First-principles data

According to DFT-HSE06, LaScSi2B2O10 in Pc, monoclinic has a formation energy per atom of -3.05 eV/atom.

According to DFT-r2SCAN, thallium lead iridium oxide (Tl2Pb2IrO6) in P-1, triclinic has a formation energy per atom of -0.92 eV/atom.

At the DFT-r2SCAN level, AgSbS2 in P21/c, monoclinic shows a formation energy per atom of -0.24 eV/atom. Experimentally, AgSbS2 (phase not stated) has a formation enthalpy of -103 kJ/mol, or -0.267 eV/atom (298 K, EMF).

According to DFT-PBEsol, intermetallic BaMg2Au3 in P4/mmm, tetragonal has a formation energy per atom of -0.56 eV/atom.

According to DFT-PBEsol, Zn2SnPbPBi2Sb in P1 (2 + 2 superlattice) has a formation energy per atom of 0.08 eV/atom.

At the DFT-r2SCAN level, intermetallic Co5Ni4Pt in P1, triclinic shows a formation energy per atom of -0.02 eV/atom.

According to DFT-r2SCAN, ordered Sr0.5Ca0.5RuO4 in P-3m1, trigonal has a formation energy per atom of -1.72 eV/atom.

At the r²SCAN+D3 level, monoclinic HfO2 shows a formation energy per atom of -3.84 eV/atom. In the lab, it shows a formation enthalpy of -1140 kJ/mol (monoclinic, 298 K).

According to r²SCAN+rVV10, Ba3TaP4 in Pnma has a formation energy per atom of -1.15 eV/atom.

According to r²SCAN+D3, NaCeP2Se6 in P21/c, monoclinic has a formation energy per atom of -0.93 eV/atom.

According to DFT-PBEsol, Sn4SO7 in R3, rhombohedral has a formation energy per atom of -1.37 eV/atom.

According to DFT-HSE06, Ge4SPoTe2 in Fmm2, orthorhombic (remark: doubtful: it includes the strain energy of another functional's geometry) has a formation energy per atom of -0.02 eV/atom.

According to SevenNet-l3i5 (machine-learned potential), hafnium copper germanide (HfCuGe) in P-6m2, hexagonal has a formation energy per atom of -0.46 eV/atom.

At the PET-OMat-S (machine-learned potential) level, intermetallic YAl2 in P6/mmm, hexagonal shows a formation energy per atom of -0.50 eV/atom. Measurements on YAl2 (Fd-3m) find a formation enthalpy of -151 kJ/mol (298 K).

According to DFT-PBEsol, Cd3Sn3Bi2AsSb3 in Cm has a formation energy per atom of 0.07 eV/atom.

At the DFT-r2SCAN level, potassium lithium protactinium sulfide (KLiPaS3) in Cmcm, orthorhombic shows a formation energy per atom of -1.78 eV/atom.